Computed values

Within r2SCAN+rVV10, amorphous Si₀.₈₂Al₀.₁₈O₁.₃₂N₀.₃₉ (remark: a learned potential made the glass) is found to have a harmonic phonon specific heat at 500 K of 0.974 kJ/(kg K) and a harmonic phonon specific heat at 600 K of 1.04 kJ/(kg K).
rhombohedral Cs₅AuBi₂ (space group R-3m, no. 166) was studied in r2SCAN+rVV10, where its energy above the hull (EAH) equals 0.0 meV atom⁻¹, its atomization energy per atom equals 2.16 eV/atom, its crystal density equals 5.77 g/cm^3 and its E_form (SOC) equals -0.543 eV/atom.
triclinic C₆H₆NO₈PrS (space group P-1, no. 2) was studied in r2SCAN+rVV10, where its occupation n_2p per N atom equals 2.6, its normalized first moment of the occupied N 2p projected density of states about the VBM equals -6.91 eV, its occupation n_1s per H atom equals 0.6, its normalized first moment of the occupied H 1s projected density of states about the VBM equals -6.22 eV, its occupation n_5d per Pr atom equals 1.1 and its normalized first moment of the occupied Pr 5d projected density of states about the VBM equals -4.18 eV.
rhombohedral In₂HfI₆ (space group R-3, no. 148) was studied in r2SCAN+rVV10, where its average electron effective mass equals 2.50 mₑ.
Within DFT-r2SCAN, monoclinic Ca₂FeN₂ (space group C2/m, no. 12) is found to have an RMS atomic displacement (N, a axis, 298 K) of 0.084 Å, a root mean square displacement (RMSD) of N along the crystallographic b axis at 298 K of 0.089 Å and an rms displacement of N along c at 298 K of 0.084 Å.
cubic ZrNbF₆ (space group Fm-3m, no. 225) was studied in DFT-PBEsol, where its formation enthalpy equals -2.95 eV/atom.
monoclinic TiSn₂Se₆ (space group C2/m, no. 12) (-3% biaxial strain in the (001) plane, other dimensions held) was studied in r2SCAN+rVV10 (remark: without LO-TO splitting), where its highest Γ-point phonon frequency equals 283 cm^-1.
Within DFT-r2SCAN, weberite-type Y₃TaO₇ (space group C222₁, no. 20) (at 300 K) is found to have a κL,a of 2.2 W m⁻¹ K⁻¹, a lattice thermal conductivity κl in the b direction of 2.2 W m⁻¹ K⁻¹ and a lattice thermal conductivity along the c axis of 3.3 W m⁻¹ K⁻¹.
Within DFT-r2SCAN, tetragonal ThPaSbN₂ (space group I4mm, no. 107) is found to have a magnitude of e²qQ/h at the Sb site of 39.5 MHz, a Sb NQR frequency ν_NQR (highest line) of 11.9 MHz, a Vzz(N) of 0.73 ×10²¹ V/m², an EFG asymmetry parameter η at the N site of 0.36, a magnitude of e²qQ/h at the N site of 0.358 MHz and a N NQR frequency ν_NQR (highest line) of 0.301 MHz.
monoclinic C₆H₈ClCuN₂ (space group C2/c, no. 15) was studied in r2SCAN+rVV10, where its shear modulus equals 7.1 GPa, its Young's modulus (Y) equals 18.8 GPa, its Poisson's ratio σ equals 0.33, its crystal density equals 1.93 g/cm^3, its bulk modulus equals 15.9 GPa and its universal anisotropy factor AU equals 3.9.
hexagonal Zr₄InSnC₂ (space group P-6m2, no. 187) was studied in DFT-r2SCAN, where its Drude plasma energy equals 3.9 eV, its root mean square electron velocity on the Fermi surface equals 0.58 ×10⁶ m/s, its spin-summed density of states at the Fermi energy equals 0.31 per eV per atom, its electron–phonon coupling constant λ equals 0.28, its transport electron-phonon coupling constant equals 0.30 and its phonon energy at 50% of the integrated transport EPC strength λtr equals 21 meV.
R-3m CuGaO2(01-12) on F-43m CdS(100) was studied in r2SCAN+rVV10 with HSE06 band edges, where its valence band discontinuity ΔEv (positive if higher in the film) equals 0.378 eV and its conduction band discontinuity ΔEc (positive if higher in the film) equals 0.708 eV.